DFT results

CdCl2 (R-3m), sheet, 1 layer / HSE06@PBE / surface ionization potential (IP) 8.9 eV
hexagonal La2O3 (P-3m1), (001) surface, 12.1 Å film / vdW-DF-cx / surface ionization potential (IP) 5.5 eV